Compound & Symmetry & Method & Remark & Formation energy [eV/atom] \\
\hline
Ti₄C₃Bi & R3̄m & mBEEF & doubtful: it includes the strain energy of another functional's geometry & -0.76 \\
Ag₂GeTe₂Se & Cmc2₁ & r²SCAN+rVV10 & - & -0.08 \\
CaGdSc₄O₈ & Pmn2₁ & r²SCAN & - & -3.64 \\
K5NpO4(O2)2 & I-4 & r²SCAN & - & -1.88 \\